{"compound": "BaSrCaMgSi2O8", "space_group": "P3m1, #156", "method": "DFT (r2SCAN)", "electron mass (in the ab plane) [m_e]": 0.41, "electron mass (along c) [m_e]": 0.55}
{"compound": "Ba6Rh2AsI3", "space_group": "C2/m, #12", "method": "r2SCAN+rVV10", "electron mass (at 5° from [101]) [m_e]": 0.72, "electron mass (along b) [m_e]": 2.7, "electron mass (at 10° from [10−1]) [m_e]": 3.4}
{"compound": "FrBaTaS4", "space_group": "P21/m, #11", "method": "r2SCAN+rVV10", "electron mass (along b) [m_e]": 2.5, "electron mass (at 21° from a) [m_e]": 2.6, "electron mass (at 2° from [101]) [m_e]": 4.6}
{"compound": "Na2CeCdSe4", "space_group": "P2/m, #10", "method": "r2SCAN+rVV10", "electron mass (along b) [m_e]": 12}
{"compound": "CaMnSi2O6", "space_group": "C2/c", "method": "r2SCAN+U", "electron mass (at 34° from c) [m_e]": 0.42, "electron mass (along b) [m_e]": 0.45, "electron mass (at 34° from the normal to the bc plane) [m_e]": 0.47}
{"compound": "orthorhombic La(CO3)(OH)", "space_group": "P212121, #19", "method": "DFT (r2SCAN)", "electron mass (along b) [m_e]": 8.3, "electron mass (along c) [m_e]": 11, "electron mass (along a) [m_e]": 12}
{"compound": "KFe(SO4)2", "space_group": "C2/m", "method": "r2SCAN+U", "electron mass (along a) [m_e]": 17, "electron mass (along b) [m_e]": 42}
{"compound": "Na3AmBr6", "space_group": "R3, #146", "method": "r2SCAN+rVV10", "electron mass (in the ab plane) [m_e]": 40}
{"compound": "C12H9Cl5FeN3P3", "space_group": "P21/m, #11", "method": "r2SCAN+rVV10", "electron mass (at 4° from a) [m_e]": 2.7, "electron mass (along b) [m_e]": 11, "electron mass (at 4° from the normal to the ab plane) [m_e]": 17}
{"compound": "NaLi3Zr2S6", "space_group": "C2/m", "method": "DFT (r2SCAN)", "electron mass (along b) [m_e]": 0.37, "electron mass (along c) [m_e]": 0.79, "electron mass (normal to the bc plane) [m_e]": 8.3}
{"compound": "C4H4CoN2O6V2", "space_group": "C2/c, #15", "method": "r2SCAN+rVV10", "electron mass (at 27° from [101]) [m_e]": 6.1, "electron mass (along b) [m_e]": 7.2, "electron mass (at 8° from [10−1]) [m_e]": 10}
{"compound": "Be3(PO4)2", "space_group": "C2/c, #15", "method": "DFT (r2SCAN)", "electron mass (at 5° from c) [m_e]": 0.51, "electron mass (at 5° from the normal to the bc plane) [m_e]": 0.53, "electron mass (along b) [m_e]": 0.57}
{"compound": "RbMnScS3", "space_group": "Cmcm, #63", "method": "DFT (r2SCAN)", "electron mass (along c) [m_e]": 0.84, "electron mass (along a) [m_e]": 1.6}
{"compound": "Sr6AlMo3O14", "space_group": "C2, #5", "method": "r2SCAN+U", "electron mass (along [101]) [m_e]": 0.51}
{"compound": "K3PaV2O8", "space_group": "C2/m", "method": "DFT (r2SCAN)", "electron mass (along b) [m_e]": 2.0, "electron mass (normal to the bc plane) [m_e]": 3.7, "electron mass (along c) [m_e]": 25}
{"compound": "NpSe2S", "space_group": "P21/m, #11", "method": "r2SCAN+rVV10", "electron mass (along b) [m_e]": 4.9, "electron mass (along a) [m_e]": 7.3}